NiAs-type PtBi in P63/mmc | DFT-PBE | unit-cell volume: 94.63 Å³ | number of formula units Z: 2 | volume per atom: 23.66 Å³
rhombohedral Ba₈Pd₃Au in R-3m, #166 | r2SCAN+rVV10 | unit-cell volume (hexagonal axes): 1615 Å³ | number of formula units Z: 3 | volume per atom: 44.85 Å³
rhombohedral Au₆InBi₅ in R32, #155 | hybrid DFT (HSE06) | unit-cell volume (hexagonal axes): 903.6 Å³ | number of formula units Z: 3
trigonal Rb₃Mn₂VO₈ in P-3m1, #164 | PBE+U | unit-cell volume: 226.8 Å³ | number of formula units Z: 1 | volume per atom: 16.20 Å³
cubic CsCaBr₃ | PW91 | unit-cell volume: 191.7 Å³ | number of atoms in the cell: 5 | volume per atom: 38.33 Å³
cubic ZrTiFe₄Zn₄₀ in F-43m, #216 | DFT (r2SCAN) | unit-cell volume: 2566 Å³ | number of atoms in the cell: 184 | volume per atom: 13.94 Å³
tetragonal LaLuSc₂O₆ in I-42m, #121 | DFT (r2SCAN) | unit-cell volume (20 atoms): 252.2 Å³
rhombohedral Ag₂RuSbO₆ in R-3, #148 | DFT (r2SCAN) | unit-cell volume (hexagonal axes): 795.6 Å³ | number of formula units Z: 6 | volume per atom: 13.26 Å³
tetragonal Ga₂Se₂Te in I4₁md, #109 | DFT-PBEsol | unit-cell volume: 566.1 Å³ | number of formula units Z: 4
orthorhombic Si₃GeO₈ in Pmmm, #47 | DFT-PBEsol | unit-cell volume: 98.91 Å³ | number of formula units Z: 1
tetragonal HgZn₄Se₅ in I-4, #82 | r2SCAN+rVV10 | unit-cell volume (20 atoms): 471.2 Å³
rhombohedral K₂SrC₂O₆ in R-3m, #166 | MACE-MPA-0 (machine-learned potential) | unit-cell volume (hexagonal axes): 517.3 Å³ | number of formula units Z: 3 | volume per atom: 15.68 Å³
NbS3-I in P-1 | r2SCAN+rVV10 | unit-cell volume (16 atoms): 308.2 Å³ | volume per atom: 19.26 Å³
trigonal HfAs₂O₆F₂ in P-3, #147 | r2SCAN+rVV10 | unit-cell volume: 166.2 Å³ | number of atoms in the cell: 11
FeAl in P4/mmm | DFT (r2SCAN) | unit-cell volume (2 atoms): 25.26 Å³ | volume per atom: 12.63 Å³
hexagonal CsAcHg₄ in P6/mmm, #191 | DFT (r2SCAN) | unit-cell volume (6 atoms): 208.6 Å³
Co3Pt2Cu2 in C2/m | DFT-PBEsol | unit-cell volume (Z = 2): 170.6 Å³
betaII-Li₃VO₄ | DFT (r2SCAN) | unit-cell volume (16 atoms): 167.5 Å³
monoclinic K₂CdGeSe₃S in P2, #3 | DFT (r2SCAN) | unit-cell volume: 433.1 Å³ | number of formula units Z: 2
rhombohedral BaV(BO₃)₂ in R-3, #148 | r2SCAN+U | unit-cell volume (hexagonal axes, 30 atoms): 354.3 Å³
hexagonal MoReS₄ in P-6m2, #187 | r2SCAN+D3(BJ) | unit-cell volume: 107.6 Å³ | number of atoms in the cell: 6 | volume per atom: 17.94 Å³
cubic MgTe in Fm-3m, #225 | DFT (r2SCAN) | unit-cell volume (Z = 4): 210.0 Å³
AgCuZnSnTe4 in I-4 | r2SCAN+rVV10 | unit-cell volume (16 atoms): 477.1 Å³
rhombohedral Li₁₄Zn₁₂N₁₃ in R3, #146 | DFT (r2SCAN) | unit-cell volume (hexagonal axes, 117 atoms): 1114 Å³
monoclinic Fr₃ThF₇ in Cm, #8 | DFT (r2SCAN) | unit-cell volume (22 atoms): 581.9 Å³
orthorhombic BeSc₂Se₄ in Pnma, #62 | DFT (r2SCAN) | unit-cell volume (28 atoms): 632.0 Å³ | volume per atom: 22.57 Å³
orthorhombic Cs₂Cu₂Br₃Cl₃ in Fmm2, #42 | PBE+D3(BJ) | unit-cell volume: 1138 Å³ | number of formula units Z: 4
ZnV2O4 in Fd-3m | r2SCAN+rVV10 (remark: not the ground state) | unit-cell volume: 583.0 Å³ | number of formula units Z: 8
MgCd4Ge2Te4Se3 in P3m1 | r2SCAN+rVV10 | unit-cell volume (14 atoms): 410.8 Å³
wurtzite AlAs | HISS | unit-cell volume: 90.64 Å³ | number of atoms in the cell: 4
trigonal Li₂HfF₆ in P312, #149 | MS-B86bl | unit-cell volume (9 atoms): 112.5 Å³ | volume per atom: 12.50 Å³
orthorhombic AgSc₂O₂(PO₄) in Pna2₁, #33 | r2SCAN+rVV10 | unit-cell volume: 464.4 Å³ | number of formula units Z: 4